Computed values

compound; space group; theory; remark; result
Fe-Pt-Pd-Ni compound Fe2PtPdNi4; P4/mmm; SevenNet-0 (machine-learned potential); -; "cell volume V 99.17 Å³; number of atoms in the cell 8"
copper ruthenium oxide (Cu2RuO5); P2/m; r²SCAN; -; unit cell volume (Z = 4) 327.0 Å³
Ti-Ir-Al compound Ti5Ir6Al; Immm; r2SCAN+rVV10; -; "conventional cell volume 348.2 Å³; number of formula units Z 2"
iron vanadium fluoride (FeVF8); C2/m; r2SCAN+U; -; unit cell volume (Z = 4) 604.8 Å³
scandium molybdenum oxide (Sc2MoO6); P2/c; r²SCAN; -; "cell volume 389.5 Å³; number of formula units Z 4; volume per atom 10.82 Å³"
C10H6N4O4S2; P21/c; r2SCAN+rVV10; -; "volume of the unit cell 554.3 Å³; number of atoms in the cell 52"
Sr-Mg-Zn-Ga compound SrMgZnGa2; I-4m2; r2SCAN+SOC; -; conventional cell volume (10 atoms) 218.9 Å³
zirconium nitride (Zr3N); R-3c; r²SCAN; -; "cell volume (hexagonal axes, Z = 6) 438.0 Å³; volume per atom 18.25 Å³"
TaNO2F6; C2/m; SevenNet-l3i5+D3(BJ) (machine-learned potential); doubtful: it relaxed to a cell whose proportions differ from the given one's by over 8%; "cell volume V 307.4 Å³; number of atoms in the cell 20"
tantalum dioxide (TaO2); P-3m1; LDA+SOC; -; unit cell volume (3 atoms) 36.32 Å³
zirconium tantalum carbide (ZrTa2C3); P-3m1; PET-OMat-S (machine-learned potential); -; "conventional cell volume 70.56 Å³; number of formula units Z 1"
Sr2Au3Ga; Pmm2; PET-OMAD-S (machine-learned potential); -; "unit cell volume 146.2 Å³; number of atoms in the cell 6; volume per atom 24.37 Å³"
TaNbTe8; P422; r²SCAN; -; "cell volume (10 atoms) 303.7 Å³; volume per atom 30.37 Å³"
Pb3 Se2 Te2 Zn1; R3m; HSE; -; "volume of the unit cell (hexagonal axes) 724.7 Å³; number of atoms in the cell 24"
B1 C2 Sc1 Zr1; Cmcm; r²SCAN; -; "volume of the conventional unit cell 238.2 Å³; number of atoms in the cell 20"
barium silver cadmium sulfide (Ba2Ag2Cd2S5); C2/m; SG4; -; "volume of the unit cell 510.6 Å³; number of atoms in the cell 22; volume per atom 23.21 Å³"
Co-Al compound CoAl3; Pm-3m; CHGNet 0.3.0 (machine-learned potential); -; "unit cell volume 54.85 Å³; number of atoms in the cell 4"
rhenium gallium silicide (ReGaSi); P4/nmm; PET-OMat-S (machine-learned potential); -; conventional cell volume (6 atoms) 83.84 Å³
anatase TiO2; I41/amd; LDA; -; "unit cell volume (Z = 4) 132.3 Å³; volume per atom 11.03 Å³"
C2 Ge1 Pb1; P3m1; r²SCAN; -; "cell volume V 246.6 Å³; number of atoms in the cell 16"
Ti-Ni-Ga compound TiNiGa; P-62m; SG4; -; "unit cell volume 121.1 Å³; number of atoms in the cell 9"
Mo2 Se5 Te1 V1; Cm; rVV10; -; unit cell volume (18 atoms) 396.9 Å³
As1 Ca4 O1 Sb1; I4mm; vdW-DF; -; "unit cell volume 355.1 Å³; number of formula units Z 2"
elemental silver (Ag); Fm-3m; EAM (force field); -; "cell volume V 68.40 Å³; number of atoms in the cell 4"